Calculated properties

- TaP in I41md, -1.2% uniaxial strain along [001]: PET-MAD-S 1.6 (machine-learned potential) lowest zone-center optical phonon frequency (negative if imaginary) 129.9 cm⁻¹